r2SCAN+rVV10 predicts that Ba2ZnAs2(010) with an Er(10-11) overlayer has a shortest distance across of 2.85 Å and an interface dipole of 1.35 eV. r2SCAN meta-GGA gives B6Ni3Tb2 [Cmmm, no. 65] a states at the Fermi level of 0.31 per eV per atom. r2SCAN meta-GGA gives BaCd2O3 [Immm] a shear modulus of 41 GPa and a Young's modulus of 108 GPa. TM predicts that Hf2ZrTiSi2 [Fmm2] has a volume of 18 Å³ per atom. r2SCAN+rVV10 predicts that RbVSe2 [Fddd] has a field gradient Vzz (Rb) of 1.80 ×10²¹ V/m², a field gradient's asymmetry (Rb) of 0.30, a quadrupole coupling size (Rb) of 5.81 MHz, a highest NQR line (Rb) of 2.95 MHz, a field gradient Vzz (Se) of -4.97 ×10²¹ V/m² and a field gradient's asymmetry (Se) of 0.12. r2SCAN meta-GGA predicts that AgLaOTe [P4/nmm, no. 129] (at 300 K) has a median speed (heat carriers along the best direction) of 1.6 km/s and a median lifetime (heat carriers along the best direction) of 1.2 ps. r2SCAN meta-GGA predicts that HfNi12Al3 [P4/mmm] has an electrons per atom (filled shells, Hf 5d) of 3.3, a band centre from the Fermi level (filled shells, Hf 5d) of -3.25 eV, an electrons per atom (filled shells, Ni 3d) of 8.9, a band centre from the Fermi level (filled shells, Ni 3d) of -2.05 eV, an electrons per atom (filled shells, Al 3p) of 2.4 and a band centre from the Fermi level (filled shells, Al 3p) of -4.33 eV. DFT (PBEsol) predicts that Al3Mg2O8Sc [R-3m, no. 166] has an electron effective mass of 0.44 electron masses. PBEsol+SOC gives PuCl3 [P63/m] (remark: doubtful) a density of states within about 0.2 eV of the Fermi level of 1.963 states/eV per atom. r2SCAN+rVV10 shifted to the HSE06 gap gives As2Se3 [P-1, no. 2] a computed onset above band gap of 0.38 eV, an onset of direct absorption at 10 per μm of 2.64 eV, a direct absorption at 589 nm of 0.00 per μm and an efficiency of an ideal solar cell 0.5 μm thick by direct absorption of 13.7 %. HSE06 hybrid DFT predicts that Br6Cl2Fe2Tl [P-3, no. 147] has a sizes of the largest moments within atomic spheres (Fe) of 3.82 μB, a sizes of the largest moments within atomic spheres (Tl) of 0.23 μB and a sizes of the largest moments within atomic spheres (Cl) of 0.19 μB. r2SCAN with HSE06 band edges predicts that a substitutional F impurity at the O site (FO) in Ca2O7Sb2 [Imma, no. 74] (site 8h at 0 0.09 0.27, in the growth that favours it most) has a formation energy with Fermi level at valence band top (charge +1) of -2.40 eV and a formation energy with Fermi level at valence band top (charge -1) of 4.26 eV. r2SCAN meta-GGA gives a (10-11)-oriented Hf3N4Zr surface [P6_3/mmc, no. 194] (terminated by N (out of HfN2) over Hf (out of HfN2), Zr (out of ZrN), N (out of ZrN), N, N (out of HfN2), Hf, Hf, HfN (out of HfN2), ZrN, Hf, N (out of ZrN) and N and, on the other side, terminated by Zr (out of ZrN) over N, N (out of HfN2), Hf, HfN (out of HfN2), Zr (out of ZrN), Hf, N (out of ZrN), N, 2 N (out of HfN2), Hf, Hf, Hf, HfN (out of HfN2) and N) a mean surface energy of 2.23 J/m² and a mean tensile surface stress averaged over directions of 4.1 N/m. r2SCAN meta-GGA gives Co13Fe2 [P-1, no. 2] a mean Bader charge (Fe) of 0.26 e and a mean Bader charge (Co) of -0.04 e. r2SCAN meta-GGA predicts that the (111) surface of Ti6Ga2O [Fm-3m] (ending in Ti3Ga over Ti3Ga) has a work function of 4.3 eV. r2SCAN meta-GGA predicts that AsLa2Ni2Sb [P-6m2, no. 187] has a volume of 22 Å³ per atom.